Calculated properties

ω-niobium metal, -1.5% uniaxial strain along [1-100] by HSE06 => DOS near EF (about ±0.2 eV) 0.843 states/eV per atom, average electron speed at the Fermi level 5.333 10⁵ m/s, energy difference ΔE with respect to the unstrained lattice 2.961 meV/atom, tension-positive uniaxial stress -3.256 GPa